First-principles data

Within DFT (r2SCAN), the (100) face of PtCo2Ir (#129) (7.4 Å thin film) is found to have a net spin moment of 1.28 μB per atom.